The (0001) surface of Ti6N7 (P-3m1) was studied in r²SCAN (remark: on (0001), O next to Ti, H to N and Ti), where its DFT-r2SCAN reaction barrier for H<sub>2</sub>O dissociation from the adsorbed molecular precursor equals 0.11 eV.